{"formula": "ordered W0.5Mo0.5C", "sg": "P-6m2", "xc": "DFT-r2SCAN", "reaction exothermicity with solid nickel [eV per Ni atom]": 0.00, "mass of Ni taken up in step 1 relative to initial sample mass [%]": 0.0}
{"formula": "ordered Hf0.5Ti0.5N", "sg": "R-3m", "xc": "DFT-r2SCAN", "remark": "the crystal is unstable", "reaction exothermicity with solid nickel [eV per Ni atom]": 0.45}